formula  space group  case  method  remark  result  observed
W3Ti2  I4/mmm  -  DFT (PBEsol)  -  volume per atom 15.8 Å^3/atom  -
Ho2CuSb4  No. 49  -  r2SCAN+rVV10  4f moments left out  total magnetic moment per atom 0.00 μB/atom  -
LiRuO2F2  No. 109  -  DFT (r2SCAN)  -  E_f -1.97 eV per atom  -
Nb  -  (110) slab  r2SCAN+rVV10  -  WF 4.68 eV  work function = 4.33 eV ((110) face, photoelectric)
Li2TaNbO6  No. 38  -  DFT (PBEsol)  -  total (electronic + ionic) dielectric constant 9.2  -
P4N4Br8  No. 82  -  r2SCAN, of the electrons alone  -  n 1.800; refractive index anisotropy (Δn) 0.045  P4N4Br8 (Pnma): refractive index = 1.72 (single crystal, least principal value)
LuHg  No. 221  in the unit cell of LuAu  DFT (PBE)  -  DOS within ~0.2 eV of E_F 0.713 states/eV per atom; average Fermi velocity 5.025 10⁵ m/s  -
YFe2AsF4  No. 12  -  r2SCAN+U  -  volume per atom 17.6 Å^3/atom  -
ZnTe  -  under 4.5 GPa  PET-OMAD-S (machine-learned potential)  -  incompressibility 70 GPa  ZnTe (F-43m) at ambient pressure: bulk modulus = 50.9 GPa
CeOsB2  No. 62  -  DFT (r2SCAN)  -  volume per atom 12.8 Å^3/atom  -
Ba2YBiO6  No. 148  -  DFT (PBEsol)  -  Fröhlich coupling constant for electrons 2.10; large electron polaron binding energy 107.2 meV; Fröhlich polaron coupling constant α_h of valence-band holes 5.67; high-frequency dielectric constant ε_∞ used in the polaron model 4.86; static dielectric constant used in the polaron calculation 26.3; average energy of the polar LO modes 50 meV  -
KCoCl3  Pnma  -  r2SCAN+U  -  crystallographic density D_x 2.95 g/cm3; energy relative to the most stable decomposition products 25 meV per atom  -